Calculations on hexagonal YGaO3 (P6_3cm) with r2SCAN meta-GGA yield a 11 component of the elastic stiffness tensor in Voigt notation of 239 GPa, a 12 component of the elastic stiffness tensor in Voigt notation of 111 GPa, a 13 component of the elastic stiffness tensor in Voigt notation of 145 GPa, a 33 component of the elastic stiffness tensor in Voigt notation of 317 GPa and a 44 component of the elastic stiffness tensor in Voigt notation of 110 GPa.
With r2SCAN meta-GGA, we obtain for Cr3CAs (Cmcm) a logarithmic derivative of the magnetic moment with respect to volume of 1.53 and a bulk modulus −V(∂P/∂V) of 107 GPa.
Calculations on Ca2TaPt4Ge3 (P-4m2) with r2SCAN meta-GGA yield a volume-normalized absorption cross section of a small nanosphere in water (400–700 nm) of 15 μm²/μm³ and a volume-normalized absorption cross section of a small nanosphere in water (700–1350 nm) of 6.9 μm²/μm³.
With r2SCAN shifted to the HSE06 gap, we obtain for PZT 80/20 (Pb5Zr4TiO15) (P1) a RI at 589 nm (vibration direction 28° from b) of 2.37, a refractive index for 589 nm light polarised at an angle of 44° to the a-axis of 2.42 and a principal refractive index at 589 nm (axis inclined 44° to c) of 2.43.
Calculations on Ti5TaAl4 (P4/mmm) with r2SCAN meta-GGA yield a local magnetic moment on Ta of 0.03 μ_B.
Calculations on glassy Si-Y-Mg-Ti-O (cation ratio Si:Y:Mg:Ti = 45:26:20:9) with r2SCAN meta-GGA (remark: a learned potential made the glass) yield an energy of formation of -3.177 eV/atom.
With r2SCAN meta-GGA, we obtain for RbPbIO6 (P6_322) a frequency ω of the strongest infrared-active mode of 496 cm⁻¹, an intensity of the strongest IR band of 2347 km/mol, a total infrared absorption intensity of 4759 km/mol and a highest polar LO phonon frequency of 686 cm⁻¹.
With r2SCAN meta-GGA, we obtain for Mg5Pd6Cu (Immm) a per-atom electron population of the occupied Pd(4d) states of 9.6, an EF-referenced center of mass of the occupied Pd 4d partial DOS of -3.26 eV, a per-atom electron population of the occupied Cu(3d) states of 9.8 and an EF-referenced center of mass of the occupied Cu 3d partial DOS of -2.32 eV.
Calculations on Sc2ZnGa5 (Pbam) with r2SCAN meta-GGA yield a main component Vzz of the EFG tensor at Sc of -0.05 ×10²¹ V/m², a (Vxx − Vyy)/Vzz at the Sc site of 0.50, a magnitude of CQ(Sc) of 0.289 MHz, a highest nuclear quadrupole resonance frequency of scandium of 0.060 MHz, a main component Vzz of the EFG tensor at Zn of 2.76 ×10²¹ V/m² and a (Vxx − Vyy)/Vzz at the Zn site of 0.12.
With r2SCAN+rVV10, we obtain for AgPSe3F6 (C2/m) a 11 component of the elastic stiffness tensor in Voigt notation of 57.2 GPa, a 12 component of the elastic stiffness tensor in Voigt notation of 11.7 GPa, a 13 component of the elastic stiffness tensor in Voigt notation of 20.3 GPa, a 22 component of the elastic stiffness tensor in Voigt notation of 46.6 GPa, a 23 component of the elastic stiffness tensor in Voigt notation of 25.3 GPa and a 33 component of the elastic stiffness tensor in Voigt notation of 44.6 GPa.
With HSE06 hybrid DFT, we obtain for HfMoTe4 (P2) a calculated bandgap energy of 0.0 eV.
With r2SCAN meta-GGA, we obtain for LiLa2TaO6 (P21/c) an ε∞ of 4.42, a lattice contribution to the static dielectric constant of 26.1, an index of refraction of 2.10, an optical anisotropy Δn of 0.043, an optical reflectivity at photon energies below Eg of 0.126 and an αe of 16.4 Å³ per formula unit.
Calculations on TiAsTe4 (C2/m) with r2SCAN+rVV10 yield a reflectivity at 450 nm of 53 %, a reflectivity at 550 nm of 46 %, a reflectivity at 633 nm of 46 % and a reflectivity at 650 nm of 48 %.
With r2SCAN meta-GGA, we obtain for a LiCaAs(10-10) slab (P-62m) a γ_surf of 1.0 J m⁻².
With r2SCAN meta-GGA, we obtain for La2NiCuZn4 (Amm2) a shear modulus μ of 29.0 GPa, a Young's modulus (Y) of 76.9 GPa, a Poisson ratio of 0.33, a mass density of 7.34 g/cm^3, a bulk modulus −V(∂P/∂V) of 71.9 GPa and an elastic anisotropy index Aᵁ of 1.1.
Calculations on electrons in CaTaO2N (Pmc21) with r2SCAN+SOC yield a maximum PF/τ at 300 K with a Seebeck coefficient of at least 100 μV/K in magnitude of 12 ×10¹⁰ W/(m K² s).
With r2SCAN+rVV10, we obtain for (ClO2)RhF5 (P2_1/c) a saturation magnetization of 0.10 T.
With r2SCAN meta-GGA, we obtain for Ca2NiCu3 (P6_3/mmc) a width of the hyperbolic frequency range of 0.00 eV and a mean imaginary dielectric constant ε₂ due to interband transitions at wavelengths of 800 to 2500 nm of 40.
With r2SCAN with HSE06 band edges, we obtain for a La-for-Sr substitution (La(Sr)) in double perovskite Sr2YSbO6 a N_unpaired (q = +1) of 0.00, a N_unpaired (q = 0) of 1 and a N_unpaired (q = -1) of 0.00.
Calculations on glassy ITO (Sn:In = 79:21) with r2SCAN+rVV10 (remark: a learned potential made the glass; this method failed its lab check; its conductivities tend to be low) yield a diffuson thermal conductivity (Allen-Feldman) at 300 K of 0.812 W/m·K and a thermal diffusivity at 300 K of 0.329 mm²/s.
With r2SCAN+rVV10 shifted to the HSE06 gap, we obtain for Rb2TlAlSb2 (Ibam) a long-wavelength index of refraction of 3.27, an ε∞ of 10.7, an index of refraction at 589 nm of 4.59, a birefringence Δn at long wavelengths of 0.670, a refractive-index anisotropy at 589 nm of 1.924 and a photon energy at which the direct absorption coefficient reaches 1 μm⁻¹ of 1.17 eV.
Calculations on SrB2C8 (Ima2) (temperature: 300) with r2SCAN meta-GGA yield a c-axis phonon thermal conductivity κph at T = 300 K (Boltzmann transport equation, r²SCAN meta-GGA) of 77.87 W/m·K.
With r2SCAN+rVV10, we obtain for NaLa2USe6 (R3) a cell volume per atom of 30 A^3/atom.
Calculations on BiAsS3 (Pnma) with HSE06+SOC yield a Seebeck tensor component Saa at 900 K without doping of -185 μV K⁻¹, an intrinsic Seebeck coefficient along the b axis at 900 K of -601 μV K⁻¹ and an intrinsic Seebeck coefficient along the c axis at 900 K of 378 μV K⁻¹.
Calculations on Ag2ZnI4 (Pmn21) with r2SCAN+rVV10 yield a bulk modulus B0 of 19 GPa.
Calculations on Y3Ag2Al (P4/mmm) with SCAN+rVV10 yield a density of states N(E) averaged over approximately EF ± 0.4 eV of 0.561 states/eV per atom.
Calculations on Pd6SnSb2 (P-62m) with r2SCAN meta-GGA yield a plasma energy of 4.92 eV, a root mean square (RMS) electron velocity on the Fermi surface of 7.24 ×10⁵ m/s, a ρ0 × λ of 15.9 ×10⁻¹⁶ Ω m², a minimum plasma frequency of 4.36 eV, a maximum plasma frequency of 5.17 eV and a ρλ product along the best axis of 14.4 ×10⁻¹⁶ Ω m².
Calculations on a random solid solution of Co0.5Ni0.5TiO3 (R-3) with r2SCAN+U yield a mean nearest-neighbour Ni–O distance of 2.08 Å and a mean nearest-neighbour Co–O distance of 2.11 Å.
Calculations on Au5Ge (C2) with r2SCAN meta-GGA yield a formation energy of 0.1 eV/atom.
Calculations on Cu6SnWSe8 (F-43m) (T = 300 K) with r2SCAN meta-GGA yield a lattice thermal conductivity κL of 5.8 W/m·K, a κ_lat without phonon-isotope scattering of 5.8 W/m·K, a phonon thermal conductivity κph in grains of size 100 nm of 2.2 W/m·K, a phonon thermal diffusivity Dph of 3.3 mm²/s, a constant-volume heat capacity of 1.75 MJ/(m³ K) and a heat-capacity-weighted anharmonic phonon linewidth as a percentage of frequency of 2.4.
Calculations on K3Ac(BO3)2 (P-3m1) with r2SCAN meta-GGA yield a main component Vzz of the EFG tensor at Ac of -24.4 ×10²¹ V/m², a (Vxx − Vyy)/Vzz at the Ac site of 0.00, a main component Vzz of the EFG tensor at B of 2.68 ×10²¹ V/m², a (Vxx − Vyy)/Vzz at the B site of 0.00, a magnitude of CQ(B) of 2.63 MHz and a highest nuclear quadrupole resonance frequency of boron of 1.32 MHz.
With r2SCAN shifted to the HSE06 gap, we obtain for chromium carbodiimide (Cr2(CN2)3) (R-3c) a calculated energy difference ΔE (absorption onset minus band gap) of 0.07 eV, a photon energy at which the direct absorption coefficient reaches 10 μm⁻¹ of 3.07 eV, a 589 nm absorption coefficient due to k-conserving transitions of 0.00 per μm and a limiting efficiency of a 0.5-micrometre-thick solar cell based on the direct absorption spectrum of 3.8 %.